| Crystal | Space group | System | Theory | Remark | Result |
|---|---|---|---|---|---|
| monoclinic Cd1 Mg2 Te3 | Cc | hole transport | HSE06 with spin–orbit coupling | - | maximum S²σ/τ at 300 K 7.4 ×10¹⁰ W/(m K² s); maximum S²σ/τ at 600 K 21 ×10¹⁰ W/(m K² s); maximum S²σ/τ at 900 K 33 ×10¹⁰ W/(m K² s) |
| Y4Te3Se2S2 | C2/m | holes | r²SCAN with spin–orbit coupling | - | maximum S²σ/τ at 300 K 17 ×10¹⁰ W/(m K² s); maximum S²σ/τ at 600 K 21 ×10¹⁰ W/(m K² s); maximum S²σ/τ at 900 K 21 ×10¹⁰ W/(m K² s) |
| monoclinic C2 O6 Ti1 | P2_1/c | conduction electrons | HSE06 with spin–orbit coupling | - | maximum S²σ/τ at 300 K 4.0 ×10¹⁰ W/(m K² s); maximum S²σ/τ at 600 K 11 ×10¹⁰ W/(m K² s); maximum S²σ/τ at 900 K 19 ×10¹⁰ W/(m K² s) |
| Ga2SbAs | I-42d | holes | HSE06 with spin–orbit coupling | - | maximum S²σ/τ at 300 K 5.1 ×10¹⁰ W/(m K² s); maximum S²σ/τ at 600 K 19 ×10¹⁰ W/(m K² s); maximum S²σ/τ at 900 K 40 ×10¹⁰ W/(m K² s) |
| high carnegieite (NaAlSiO4) | - | conduction electrons | r²SCAN with spin–orbit coupling | - | maximum S²σ/τ at 300 K 3.0 ×10¹⁰ W/(m K² s); maximum S²σ/τ at 600 K 8.3 ×10¹⁰ W/(m K² s); maximum S²σ/τ at 900 K 16 ×10¹⁰ W/(m K² s) |
| orthorhombic N4 Zr3 | Pnma | hole transport | r²SCAN with spin–orbit coupling | - | peak thermoelectric power factor per relaxation time at 300 K for a thermopower magnitude of 100 μV/K or more 3.9 ×10¹⁰ W/(m K² s) |
| tetragonal Ba1 Hf1 O1 S2 | P4/mmm | conduction electrons | HSE06 with spin–orbit coupling | - | maximum S²σ/τ at 300 K 4.1 ×10¹⁰ W/(m K² s); maximum S²σ/τ at 600 K 11 ×10¹⁰ W/(m K² s); maximum S²σ/τ at 900 K 21 ×10¹⁰ W/(m K² s) |
| tetragonal Ag1 Ba2 O6 Sb1 | I4/m | conduction electrons | HSE06 with spin–orbit coupling | - | maximum S²σ/τ at 300 K 23 ×10¹⁰ W/(m K² s); maximum S²σ/τ at 600 K 43 ×10¹⁰ W/(m K² s); maximum S²σ/τ at 900 K 52 ×10¹⁰ W/(m K² s) |
| Ba2CaTeO6 | Fm-3m | holes | HSE06 with spin–orbit coupling | - | maximum S²σ/τ at 300 K 33 ×10¹⁰ W/(m K² s); maximum S²σ/τ at 600 K 54 ×10¹⁰ W/(m K² s); maximum S²σ/τ at 900 K 61 ×10¹⁰ W/(m K² s) |
| monoclinic Ag3 F7 Si1 | Cm | hole transport | HSE06 with spin–orbit coupling | The holes are so heavy that they may hop rather than move in bands, which the calculation assumes | maximum S²σ/τ at 300 K 9.8 ×10¹⁰ W/(m K² s); maximum S²σ/τ at 600 K 14 ×10¹⁰ W/(m K² s); maximum S²σ/τ at 900 K 13 ×10¹⁰ W/(m K² s) |
| monoclinic Pd1 Se4 Sn1 | C2/m | conduction electrons | r²SCAN with spin–orbit coupling | The undoped crystal's own electrons and holes change the coefficient by 10 μV/K or more up to 10¹⁹ per cm³ at 300 K, up to 10²⁰ at 600 K and up to 10²⁰ at 900 K, and the second set's often at heavier doping and lower temperature too. Those values hang on the gap, and on giving electrons and holes the same relaxation time. r2SCAN usually makes a gap too narrow. HSE06 gives these bands a gap of 0.32 eV | peak thermoelectric power factor per relaxation time at 300 K for a thermopower magnitude of 100 μV/K or more 21 ×10¹⁰ W/(m K² s) |
| monoclinic WO3 | P2_1/c | conduction electrons | HSE06 with spin–orbit coupling | - | maximum S²σ/τ at 300 K 13 ×10¹⁰ W/(m K² s); maximum S²σ/τ at 600 K 28 ×10¹⁰ W/(m K² s); maximum S²σ/τ at 900 K 43 ×10¹⁰ W/(m K² s) |